Calculated properties

1. rhombohedral lutetium scandate (LuScO3) (R3c, No. 161): r2SCAN conventional cell volume (hexagonal axes) 375.9 Å³, number of formula units Z 6
2. orthorhombic Pb2TlNbO6 (Amm2, No. 38): LDA conventional cell volume 293.9 Å³, number of formula units Z 2